Calculated properties

MoTiLi4O6 in C2 by r2SCAN+U -> energy above hull 15 meV/atom, density 4.04 g/cm³
CaV<sub>2</sub>O<sub>4</sub> in C222<sub>1</sub>, #20 by r2SCAN+U and HSE06 -> elastic constant (C11) 327 GPa, elastic constant (C12) 123 GPa, elastic constant (C13) 98.4 GPa, elastic constant (C22) 281 GPa, elastic constant (C23) 132 GPa, elastic constant (C33) 336 GPa
GeSiSe<sub>3</sub> in C2/m, #12, p-type carriers by r2SCAN with spin–orbit coupling (remark: The undoped crystal's own electrons and holes change the coefficient by 10 μV/K or more up to 10¹⁸ per cm³ at 900 K, and the second set's often at heavier doping and lower temperature too. Those values hang on the gap, and on giving electrons and holes the same relaxation time. r2SCAN usually makes a gap too narrow. HSE06 gives these bands a gap of 1.55 eV) -> highest power factor over relaxation time (300 K) 9.8 ×10¹⁰ W/(m K² s), highest power factor over relaxation time (600 K) 18 ×10¹⁰ W/(m K² s), highest power factor over relaxation time (900 K) 23 ×10¹⁰ W/(m K² s)
LaMg<sub>3</sub>Bi<sub>3</sub> in R-3, #148 by r2SCAN+rVV10 -> energy above hull 0.0 meV/atom, cohesive energy 3.08 eV/atom, density 6.18 g/cm³, formation energy with spin-orbit coupling -0.580 eV/atom